Calculations on O4 Si1 Sn1 (P2) with rigid-ion Morse (force field) yield a unit cell volume of 288.6 Å³ and a number of formula units Z of 3.

Calculations on B2 TiRu with r²SCAN yield a conventional cell volume (2 atoms) of 28.84 Å³ and a volume per atom of 14.42 Å³.